Calculated properties

r²SCAN+U+rVV10 predicts that MgCo(OH)2Cl2 (P3m1) has a magnetic moment of 3.00 μB per formula unit.
r²SCAN+U+rVV10 predicts that rhombohedral Mn<sub>3</sub>WO<sub>6</sub> (R-3) (remark: the magnetic order is undecided) has a net magnetic moment of 0.00 μB/formula unit.
r²SCAN gives tetragonal Co<sub>2</sub>Ga (I4/mmm) a total spin moment per formula unit of 3.2 μB.
PBE gives Co3Al (Immm) (remark: another spin order may be lower) a magnetic moment of 4.39 μB/formula unit.
r²SCAN+rVV10 gives trigonal Pd<sub>2</sub>OsTe<sub>6</sub> (P-31m) a magnetic moment of 0.00 μB per formula unit.
r²SCAN+U+rVV10 gives triclinic MgFe<sub>2</sub>Si<sub>4</sub>O<sub>12</sub> (P-1) a net magnetic moment per f.u. of 0.00 Bohr magnetons.
r²SCANh predicts that trigonal Bi<sub>10</sub>Ti<sub>12</sub>O<sub>39</sub> (P3) has a net magnetic moment per f.u. of 0.00 Bohr magnetons.
r²SCAN predicts that Rb3CuF5 (P4/mbm) has a total spin moment per formula unit of 1.00 μB.